compound	space group	method	result
Ba2 Ca1 Mg1 Se6 Zn2	#12	DFT (PBEsol)	unit cell volume (Z = 2) 610.4 Å³
Na2Hg7	R-3m	r2SCAN meta-GGA	unit cell volume (hexagonal axes) 671.2 Å³; number of atoms in the cell 27
Co1 Cs1 S2	#71	HSE06 hybrid DFT	unit cell volume 489.5 Å³; number of formula units Z 4; volume per atom 30.59 Å³
K1 Na1 Te1	#62	r2SCAN+rVV10	unit cell volume (Z = 4) 398.3 Å³
Ag1 La2 Mn1 O6	#14	DFT (PBE)	unit cell volume 265.2 Å³; number of formula units Z 2; volume per atom 13.26 Å³
Mo1 O5 V1	#85	HSE06 hybrid DFT	unit cell volume 205.2 Å³; number of atoms in the cell 14; volume per atom 14.66 Å³
Hg1 Pd6 Pt1	#123	DFT (PBEsol)	unit cell volume 121.5 Å³; number of formula units Z 1; volume per atom 15.19 Å³
Mo2C	Pn-3m	r2SCAN meta-GGA	unit cell volume (Z = 2) 89.76 Å³
Cd2 Mg1 O3	#156	LDA+U	unit cell volume (6 atoms) 86.43 Å³
Br1 I1 Mg1	#156	PBE+D3(BJ)	unit cell volume 89.67 Å³; number of atoms in the cell 3
wurtzite-derived Zn2PN3	-	r2SCAN meta-GGA	unit cell volume 250.6 Å³; number of atoms in the cell 24
Ag1 Mg8 Sn2	#12	r2SCAN meta-GGA	unit cell volume (Z = 2) 490.2 Å³